Ga2AlN2As [P3m1], using the Ga2AlN2P cell parameters by r2SCAN → minimum optical phonon frequency ω_min at the Γ point (imaginary modes negative) 71.25 cm⁻¹